Calculated properties

hexagonal Cs3PbO3I (P63/m) was studied in r²SCAN, where its volume of the unit cell equals 541.9 Å³ and its number of atoms in the cell equals 16.
orthorhombic Hf6C4As (Cmcm) was studied in r²SCAN, where its unit cell volume (Z = 4) equals 636.2 Å³.
hexagonal SrZnAg (P-6m2) was studied in r²SCAN, where its unit-cell volume (3 atoms) equals 78.18 Å³ and its volume per atom equals 26.06 Å³.
Within r²SCAN, hexagonal CaZr3N4 (P63/mmc) is found to have a unit cell volume (Z = 2) of 202.1 Å³ and a volume per atom of 12.63 Å³.
rhombohedral RuCo2NiSi4 (R-3m) was studied in PBE, where its unit cell volume (hexagonal axes, 24 atoms) equals 274.4 Å³.
AgAuN4Te2 (P-1) was studied in rVV10, where its volume of the unit cell equals 211.0 Å³ and its number of formula units Z equals 1.
Na6Zn4O6(O2) (P-1) was studied in r²SCAN+rVV10, where its conventional cell volume equals 232.9 Å³, its number of formula units Z equals 1 and its volume per atom equals 12.94 Å³.
orthorhombic Mg2NiO3 (Immm) was studied in OFR2, where its volume of the conventional unit cell equals 109.0 Å³ and its number of formula units Z equals 2.
orthorhombic SnMg3SeTe3 (Pmm2) was studied in r²SCAN+rVV10, where its cell volume (8 atoms) equals 273.6 Å³ and its volume per atom equals 34.20 Å³.
Within r²SCAN+rVV10, cubic Fr2NaSbCl6 (Fm-3m) is found to have a unit-cell volume of 1237 Å³, a number of formula units Z of 4 and a volume per atom of 30.93 Å³.
Within PBE, tetragonal PtPb2 (I4/mmm) is found to have a unit cell volume (6 atoms) of 156.0 Å³ and a volume per atom of 26.00 Å³.
Within PBEsol, monoclinic titanium orthosilicate (P2/c) is found to have a unit cell volume (Z = 2) of 106.8 Å³ and a volume per atom of 8.899 Å³.
Within MACE-MPA-0 (machine-learned potential), tetragonal Ti2MoN3 (P4/mmm) is found to have a unit cell volume of 70.62 Å³ and a number of formula units Z of 1.
Within r²SCAN, tetragonal Zn4SeSTe2 (I-4) is found to have a unit cell volume of 393.9 Å³, a number of atoms in the cell of 16 and a volume per atom of 24.62 Å³.
hexagonal NbCo6Ge4Si2 (P-6m2) was studied in vdW-DF-cx, where its conventional cell volume (Z = 1) equals 161.7 Å³ and its volume per atom equals 12.44 Å³.
KPu2O7 (Cmmm) was studied in r²SCAN, where its cell volume V equals 330.8 Å³ and its number of atoms in the cell equals 20.
monoclinic PdAlGeIrTe2 (P21/c) was studied in r²SCAN+rVV10, where its volume of the unit cell equals 488.6 Å³ and its number of atoms in the cell equals 24.
hexagonal YRh6Ge4 (P-6m2) was studied in r²SCAN, where its unit cell volume equals 169.0 Å³ and its number of formula units Z equals 1.
Hg4NiF10 (C2/m) was studied in r²SCAN+U, where its conventional cell volume equals 406.8 Å³ and its number of atoms in the cell equals 30.
cubic Tb3SnB (Pm-3m) was studied in r²SCAN, where its cell volume equals 127.0 Å³ and its number of atoms in the cell equals 5.
Within PBEsol, monoclinic lithium iridate (C2/m) is found to have a volume of the unit cell (Z = 4) of 305.4 Å³.
Within BEEF-vdW, monoclinic YAgSnPbS4 (P2/m) is found to have a cell volume of 195.4 Å³ and a number of atoms in the cell of 8.
orthorhombic Ta3AgAu2Zn6 (Cmmm) was studied in PBEsol, where its volume of the unit cell (24 atoms) equals 369.1 Å³.
AgUF6 (P42/mcm) was studied in r²SCAN, where its volume of the conventional unit cell equals 240.0 Å³, its number of atoms in the cell equals 16 and its volume per atom equals 15.00 Å³.